Simulation summary

IrCo5 (P-62m); r²SCAN; unit-cell volume (6 atoms) 68.42 Å³
K3LaSm2S6 (C2/m); r2SCAN+rVV10; unit-cell volume 655.2 Å³; number of atoms in the cell 24; volume per atom 27.30 Å³
tetragonal Pd2BC2 (I4/mmm, No. 139); vdW-DF-C09; unit-cell volume 103.0 Å³; number of atoms in the cell 10
orthorhombic Pb2TiSnO6 (Pmm2, No. 25); DFT-LDA; unit-cell volume 126.7 Å³; number of atoms in the cell 10; volume per atom 12.67 Å³
PdNi2In (P4/mmm); rMS-RPBEl; unit-cell volume (4 atoms) 55.56 Å³; volume per atom 13.89 Å³
PtCoGeSi (P21/m); MACE-MPA-0 (machine-learned potential); unit-cell volume 113.7 Å³; number of formula units Z 2; volume per atom 14.22 Å³
Fe2CoGa4 (I4/mmm); GGA-PBEsol; unit-cell volume (Z = 2) 181.8 Å³; volume per atom 12.99 Å³
hexagonal CrRh2 (P63/mmc, No. 194); HSE; unit-cell volume (Z = 2) 76.67 Å³; volume per atom 12.78 Å³
monoclinic W3GeSi5 (Cm, No. 8); GGA-PBEsol; unit-cell volume 245.3 Å³; number of formula units Z 2
Ba2ThAg2Se5 (C2/m); r²SCAN; unit-cell volume 584.1 Å³; number of atoms in the cell 20
triclinic Na4Cu3Cr6S12 (P1, No. 1); r2SCAN+rVV10; unit-cell volume (25 atoms) 420.2 Å³; volume per atom 16.81 Å³
Ge3SiO8 (Immm); GGA-PBE; unit-cell volume 447.0 Å³; number of atoms in the cell 48
orthorhombic Sb2Te3 (diantimony tritelluride) (Fdd2, No. 43); r²SCAN (remark: doubtful: it relaxed to a cell whose proportions differ from the given one's by over 8%); unit-cell volume 1421 Å³; number of formula units Z 8; volume per atom 35.52 Å³
trigonal GaIn2N3 (P3m1, No. 156); GGA-PBE; unit-cell volume 175.8 Å³; number of atoms in the cell 12; volume per atom 14.65 Å³
orthorhombic Re3Tc5OsGe (Amm2, No. 38); r²SCAN; unit-cell volume 286.6 Å³; number of formula units Z 2
Heusler VCo2Al; SevenNet-0 (machine-learned potential); unit-cell volume (Z = 4) 190.9 Å³; volume per atom 11.93 Å³